crystal & space group & functional & volume by AFQMC [Å³ per atom] & correction by AFQMC to the volume [%] & bulk modulus by AFQMC [GPa] \\
\hline
ZnAl2GeN4 & #31 & AFQMC on the volume (with the RPA's size correction) & 10.98 & 1.0 & 206.4 \\